First-principles data

Y$_2$MgO$_4$ (Pbca) by DFT-r2SCAN => conventional cell volume 357.8 Å³, number of formula units Z 4, volume per atom 12.78 Å³
Cd5STe4 (C2/m) by DFT-r2SCAN => cell volume (20 atoms) 538.9 Å³
Na4Au2PBi (Amm2) by DFT-PBEsol => conventional cell volume 382.3 Å³, number of formula units Z 2, volume per atom 23.89 Å³
BiTaO$_4$ (bismuth tantalate) (C2/c) by vdW-DF-cx => conventional cell volume 332.6 Å³, number of formula units Z 4, volume per atom 13.86 Å³
Ruddlesden-Popper Sr$_2$ZrO$_4$ (I4/mmm) by DFT-PBE => unit-cell volume (Z = 2) 220.3 Å³
VCu$_2$ (I4/mmm) by PET-OMat-S (machine-learned potential) => volume of the unit cell 73.91 Å³, number of atoms in the cell 6
Ti$_5$Co$_2$B$_{12}$ (Immm) by DFT-r2SCAN => cell volume 316.5 Å³, number of formula units Z 2, volume per atom 8.330 Å³
Ca$_4$PtO$_6$ (R$\bar{3}$c) by DFT-r2SCAN => unit cell volume (hexagonal axes, 66 atoms) 842.8 Å³
cubic niobium monocarbide by DFT-PBE => volume of the unit cell 90.07 Å³, number of formula units Z 4
SrNb$_2$O$_4$ (P2$_1$/c) by DFT-r2SCAN => cell volume (Z = 4) 375.5 Å³, volume per atom 13.41 Å³
TaI$_4$ (tantalum tetraiodide) (Cmc2$_1$) by r2SCAN+rVV10 => cell volume 1443 Å³, number of atoms in the cell 40
TaS$_2$ (tantalum(IV) sulfide) (C2/m) by optB88-vdW => unit cell volume (Z = 2) 118.1 Å³, volume per atom 19.69 Å³